DFT results

AcPaO4 (R-3m), (01-12) surface by r²SCAN => surface ionization energy 5.77 eV
trigonal HgFePuO₆ (P3̄1c) by r²SCAN+U => electron density of states mass 1.2 m_e, effective density of conduction states at 300 K 3.4e+19 per cm³, distance to the next conduction band of its spin 0.10 eV, distance to the conduction bottom of the other spin 0.24 eV, hole mass 7.8 m_e, hole density of states mass 12 m_e
hexagonal Hf₆NiSb₂ (P6̄2m) by r²SCAN => interband ε2 (0.5 eV) 25, interband ε2 (0.75 eV) 32, interband ε2 (1 eV) 28, interband ε2 (1.25 eV) 28, interband ε2 (1.5 eV) 29, interband ε2 (2 eV) 18
tetragonal Sc₂CoAl₈ (P4/mmm) by r²SCAN => states at the Fermi level per eV per atom of its element (Sc 3d) 0.51, states at the Fermi level per eV per atom of its element (Co 3d) 0.58, states at the Fermi level per eV per atom of its element (Al 3p) 0.19
monoclinic SrCaCuO₃ (C2/m), at a temperature of 600 K by r²SCAN => lattice thermal conductivity (a) 3.5 W/(m K), lattice thermal conductivity (b) 4.0 W/(m K), lattice thermal conductivity (c) 2.6 W/(m K)
Mn4GaGe3 (R3) by r²SCAN => plasma frequency 2.03 eV, rms Fermi velocity 2.04 ×10⁵ m/s, resistivity times mean free path 26.1 ×10⁻¹⁶ Ω m², lowest plasma frequency 1.95 eV, highest plasma frequency 2.07 eV, resistivity times mean free path along best axis 25.6 ×10⁻¹⁶ Ω m²
(011̄)-oriented triclinic Cu₂InAlSe₃S surface (P1), terminated by Se over Al, from the bulk band edges by r²SCAN => surface ionization energy 5.22 eV
cubic ordered GaAs₀.₈₇₅P₀.₁₂₅ (F4̄3m), native As interstitial (Asᵢ) by r²SCAN with HSE06 band edges => transition level above valence band (0/-1) 0.93 eV, transition level below conduction band (0/-1) 0.56 eV
wurtzite-derived Mg₂PN₃ by N12 => lowest optical phonon at the zone centre (negative if imaginary) 238.6 cm⁻¹, mean electronic relative permittivity 4.058, long-wavelength refractive index (mean over directions) 2.014
orthorhombic CaYPd₂Al₄ (Amm2) by r²SCAN => states at the Fermi level per eV per atom of its element (Ca 3d) 0.38, states at the Fermi level per eV per atom of its element (Y 4d) 0.86, states at the Fermi level per eV per atom of its element (Pd 4d) 0.13, states at the Fermi level per eV per atom of its element (Al 3p) 0.42
orthorhombic Rb₂PtS₂ (Immm) by DD-RSH-CAM => calculated band gap 3.19 eV
monoclinic Cr₂SbS₂ (P2₁/m) by r²SCAN => nearest neighbours (Cr–S) 2.32 Å, nearest neighbours (Cr–Sb) 2.74 Å